- V$_{2}$Fe (space group I4/mmm, no. 139): SevenNet-0 (machine-learned potential) volume of the conventional unit cell (Z = 2) 71.93 Å³
- Ag2HgSnTe2Se2 (space group C2): HSE06+D3 cell volume V (Z = 2) 468.2 Å³
- BaBeAs$_{2}$ (space group Imm2, no. 44): GGA-PBE unit cell volume 371.7 Å³, number of formula units Z 4
- AlTaO$_{4}$ (space group C2/m, no. 12): MACE-MPA-0 (machine-learned potential) cell volume V (Z = 4) 292.6 Å³